Crystal, Space group, Theory, Result
YB2C2, Pbam, r2SCAN meta-GGA, "phonon-limited resistivity at 300 K along the most conductive direction (r2SCAN, with any spin-orbit correction) 13.71 uOhm cm"
Ba₆IrPdAg₂, R3, r2SCAN meta-GGA, "plasma frequency ω_p 1.96 eV; v_F,rms 2.81 ×10⁵ m/s; ρ_0 × λ 39.5 ×10⁻¹⁶ Ω m²; min. plasma freq. 1.90 eV; maximum Drude plasma frequency 2.06 eV; resistivity × MFP along the best axis 37.6 ×10⁻¹⁶ Ω m²"
YFe₂B₂, I4/mmm, r2SCAN meta-GGA, unsigned quadrupole coupling constant (QCC) of B 0.814 MHz; maximum boron nuclear quadrupole resonance (NQR) frequency 0.407 MHz
Ag₅Zn₆Al, Immm, r2SCAN meta-GGA, shortest Ag–Zn distance 2.73 Å; shortest Zn–Al distance 2.75 Å